DFT results

Compound & Symmetry & Theory & Result \\
\hline
tetragonal HfY$_4$N$_5$ & I4, #79 & r2SCAN meta-GGA & ħω_p (intraband, unscreened) 4.04 eV; minimum Drude plasma frequency over polarization directions 3.91 eV; energy of the lowest-lying plasmon 1.67 eV; width of the transparent region above the plasmon frequency 0.87 eV; solar-weighted absorptance of an optically thick sample 56 %; visible transmittance T$_{vis}$ at a film thickness of 10 nm 92 % \\
orthorhombic SnAu & Fddd, #70 & r2SCAN meta-GGA & ħω_p (intraband, unscreened) 8.20 eV; minimum Drude plasma frequency over polarization directions 7.77 eV; energy of the lowest-lying plasmon 10.69 eV; −ε$_1$/ε$_2$ at 633 nm 1.2; solar-weighted absorptance of an optically thick sample 16 %; visible transmittance T$_{vis}$ at a film thickness of 10 nm 18 % \\
La12Ni6Zn & Im-3 & r2SCAN meta-GGA & ħω_p (intraband, unscreened) 2.20 eV; energy of the lowest-lying plasmon 10.76 eV; −ε$_1$/ε$_2$ at 633 nm 0.46; solar-weighted absorptance of an optically thick sample 36 %; visible transmittance T$_{vis}$ at a film thickness of 10 nm 27 %; mean imaginary part of the interband dielectric function from 800 to 2500 nm 53 \\
orthorhombic InCu$_4$ & Imma, #74 & r2SCAN meta-GGA & ħω_p (intraband, unscreened) 7.53 eV; minimum Drude plasma frequency over polarization directions 6.66 eV; energy of the lowest-lying plasmon 12.71 eV; −ε$_1$/ε$_2$ at 633 nm 1.5; solar-weighted absorptance of an optically thick sample 23 %; visible transmittance T$_{vis}$ at a film thickness of 10 nm 39 % \\
La6AgIn5 & Cmmm & r2SCAN meta-GGA & ħω_p (intraband, unscreened) 2.22 eV; energy of the lowest-lying plasmon 11.34 eV; −ε$_1$/ε$_2$ at 633 nm 0.08; solar-weighted absorptance of an optically thick sample 41 %; visible transmittance T$_{vis}$ at a film thickness of 10 nm 23 %; spectral width of the hyperbolic regime 0.00 eV \\
hexagonal Tl$_3$Lu$_5$ & P6$_3$/mcm, #193 & r2SCAN meta-GGA & ħω_p (intraband, unscreened) 1.95 eV; energy of the lowest-lying plasmon 13.15 eV; solar-weighted absorptance of an optically thick sample 46 %; visible transmittance T$_{vis}$ at a film thickness of 10 nm 26 %; spectral width of the hyperbolic regime 0.00 eV; mean imaginary part of the interband dielectric function from 800 to 2500 nm 31 \\
orthorhombic Mo$_5$WTa$_6$ & Immm, #71 & r2SCAN meta-GGA & ħω_p (intraband, unscreened) 7.63 eV; minimum Drude plasma frequency over polarization directions 7.35 eV; energy of the lowest-lying plasmon 14.93 eV; −ε$_1$/ε$_2$ at 633 nm 0.18; solar-weighted absorptance of an optically thick sample 34 %; visible transmittance T$_{vis}$ at a film thickness of 10 nm 27 % \\
tetragonal Al$_2$Au$_2$Sr & I4/mmm, #139 & r2SCAN meta-GGA & ħω_p (intraband, unscreened) 6.24 eV; minimum Drude plasma frequency over polarization directions 5.93 eV; energy of the lowest-lying plasmon 9.56 eV; −ε$_1$/ε$_2$ at 633 nm 1.4; solar-weighted absorptance of an optically thick sample 24 %; visible transmittance T$_{vis}$ at a film thickness of 10 nm 35 % \\
hexagonal Sn$_2$Ga$_3$ZnY$_3$ & P-62m, #189 & r2SCAN meta-GGA & ħω_p (intraband, unscreened) 3.18 eV; energy of the lowest-lying plasmon 13.89 eV; solar-weighted absorptance of an optically thick sample 40 %; visible transmittance T$_{vis}$ at a film thickness of 10 nm 15 %; spectral width of the hyperbolic regime 0.00 eV; mean imaginary part of the interband dielectric function from 800 to 2500 nm 33 \\
cubic Ni$_7$Mn & Fm-3m, #225 & r2SCAN meta-GGA & ħω_p (intraband, unscreened) 6.54 eV; energy of the lowest-lying plasmon 11.69 eV; −ε$_1$/ε$_2$ at 633 nm 0.47; solar-weighted absorptance of an optically thick sample 31 %; visible transmittance T$_{vis}$ at a film thickness of 10 nm 22 %; mean imaginary part of the interband dielectric function from 800 to 2500 nm 30 \\
hexagonal Pd$_6$Y$_2$Sb$_3$ & P-62m, #189 & r2SCAN meta-GGA & ħω_p (intraband, unscreened) 2.91 eV; energy of the lowest-lying plasmon 12.75 eV; −ε$_1$/ε$_2$ at 633 nm 0.13; solar-weighted absorptance of an optically thick sample 42 %; visible transmittance T$_{vis}$ at a film thickness of 10 nm 28 %; spectral width of the hyperbolic regime 0.00 eV \\
trigonal CuLaI & P-3m1, #164 & r2SCAN+rVV10 & ħω_p (intraband, unscreened) 2.09 eV; minimum Drude plasma frequency over polarization directions 0.30 eV; energy of the lowest-lying plasmon 13.91 eV; solar-weighted absorptance of an optically thick sample 63 %; visible transmittance T$_{vis}$ at a film thickness of 10 nm 69 %; spectral width of the hyperbolic regime 0.17 eV \\